formula	space group	system	method	harmonic heat capacity at 298 K by r2SCAN [J/(mol K)]	experiment
ScAg2In4	P4/mmm, tetragonal	element: Ag, at: R	r²SCAN, harmonic, at constant volume	170.1	-
Nb4SiC2	Cmcm, orthorhombic	-	r²SCAN, harmonic, at constant volume	138.6	-
Zn4TeSe3	R3m	-	r²SCAN+rVV10, harmonic, at constant volume	189.6	-
Al2Ta6O11	P-3m1, trigonal	-	r²SCAN, harmonic, at constant volume	352	-
Sr3TaAs3O	Pnma, orthorhombic	-	r²SCAN, harmonic, at constant volume	184.8	-
KAgSe2	P4/mbm, tetragonal	element: Ag	r²SCAN+rVV10, harmonic, at constant volume	96.0	-
CaScB3O7	P21, monoclinic	-	r²SCAN, harmonic, at constant volume	170	-
Ho2TeS2	Immm	-	r²SCAN, harmonic, at constant volume	117.5	-
TiCo4Be3	P4/mmm	element: Co	r²SCAN, harmonic, at constant volume	160.0	-
Y3C2	P-3m1	-	r²SCAN+rVV10, harmonic, at constant volume	107.0	-
rhombohedral LaNiO3	-	-	r²SCAN, harmonic, at constant volume	103.0	-
CuSbSe	Pnma	-	r²SCAN, harmonic, at constant volume	72.0	-
lithium superoxide (LiO2)	P63/mmc, hexagonal	-	r²SCAN, harmonic, at constant volume	57.6	-
BiInTe	Pnma, orthorhombic	-	r²SCAN+rVV10, harmonic, at constant volume	73.2	-
ThTi2O6	C2/m	element: Th	r²SCAN, harmonic, at constant volume	171.0	-
Cu4W5O17	P-1	-	r²SCAN, harmonic, at constant volume	491	-
ThPt	Cmcm	-	r²SCAN, harmonic, at constant volume	49.2	-
Cu2GaAlS4	I-4	-	r²SCAN, harmonic, at constant volume	176.0	-
zinc silicate-III (Zn2SiO4)	-	-	r²SCAN+rVV10, harmonic, at constant volume	121.8	Zn2SiO4 (willemite, R-3): heat capacity 123.34 J/(mol K) (298 K)
ScZr4N5	I4/m, tetragonal	-	r²SCAN, harmonic, at constant volume	196	-
dihafnium silicide (Hf2Si)	I4/mcm, tetragonal	element: Hf	r²SCAN, harmonic, at constant volume	68.7	-
half-Heusler MnPtSn	F-43m	-	r²SCAN, harmonic, at constant volume	72.0	-
BiPa2S6	P-3	-	r²SCAN+rVV10, harmonic, at constant volume	208.8	-
Sr2CuO2Cl	R-3m	element: Cu	r²SCAN, harmonic, at constant volume	130.8	-